{"formula": "ordered Sr₁.₅Ca₇.₅BiTe₈", "sg": "P1, #1", "case": "dopants far apart", "xc": "SCAN", "remark": "doubtful: the moment doesn't fit the electron count, so bands are partly filled on this k-mesh", "net μ_spin per cell [μ_B]": 1.5, "maximum site-projected spin moment [μ_B]": 0.316}
{"formula": "V₂NbMoTe₈", "sg": "Pmm2, #25", "case": "neutral vanadium vacancy (Vac_{V}) (site 2 of 2), 24-site supercell", "xc": "r2SCAN+rVV10", "remark": "doubtful", "net μ_spin per cell [μ_B]": 1.776}
{"formula": "PbB₂O₃F₂", "sg": "P31m, #157", "case": "neutral F vacancy (VF), 24-site supercell", "xc": "r2SCAN+rVV10", "net μ_spin per cell [μ_B]": 0.999, "maximum site-projected spin moment [μ_B]": 0.085}
{"formula": "Ca4Al6O13", "sg": "I-43m", "case": "H substituting for O (3-fold site), 1 in 26", "xc": "r²SCAN", "remark": "doubtful", "net μ_spin per cell [μ_B]": 0.114, "maximum site-projected spin moment [μ_B]": 0.001}
{"formula": "beta-BeH₂O₂", "case": "As at the O position (AsO) (site 2 of 2), site fraction 1/16", "xc": "r2SCAN+D3(BJ)-ATM", "net μ_spin per cell [μ_B]": 1}
{"formula": "H₂CuSeO₅", "sg": "P1̄, #2", "case": "neutral F in an interstitial position (Fᵢ), 36-site supercell", "xc": "PBEsol+D3(BJ)", "remark": "doubtful", "net μ_spin per cell [μ_B]": 0.999, "maximum site-projected spin moment [μ_B]": 0.612}
{"formula": "H₂CuSe₂O₆", "sg": "P2₁/c, #14", "case": "Al at the Cu position (AlCu), site fraction 1/4", "xc": "GGA-PBEsol", "remark": "not the ground state", "net μ_spin per cell [μ_B]": 2, "maximum site-projected spin moment [μ_B]": 0.480}
{"formula": "Rb₂OsF₂Br₄", "sg": "C2/m, #12", "case": "Ga at the Os position (GaOs), site fraction 1/4", "xc": "r²SCAN", "net μ_spin per cell [μ_B]": 7, "maximum site-projected spin moment [μ_B]": 1.320}
{"formula": "KLi₆TaO₆", "sg": "R3̄m, #166", "case": "neutral Ta vacancy (VTa), 56-site supercell", "xc": "r²SCAN", "net μ_spin per cell [μ_B]": 5, "maximum site-projected spin moment [μ_B]": 0.687}
{"formula": "Ni₂GeO₄", "sg": "I4₁/amd, #141", "case": "Fe at the Ni position (FeNi), site fraction 1/8", "xc": "r²SCAN", "net μ_spin per cell [μ_B]": 18, "maximum site-projected spin moment [μ_B]": 3.646}
{"formula": "FeAsO₄", "sg": "C2, #5", "case": "Mn at the Fe position (MnFe), site fraction 1/4", "xc": "r²SCAN", "net μ_spin per cell [μ_B]": 1, "maximum site-projected spin moment [μ_B]": 3.893}
{"formula": "GdCu₄In", "sg": "F4̄3m, #216", "case": "neutral Cu-on-In antisite (CuIn), 24-site supercell", "xc": "BEEF-vdW", "remark": "doubtful", "net μ_spin per cell [μ_B]": 28.69, "maximum site-projected spin moment [μ_B]": 6.787}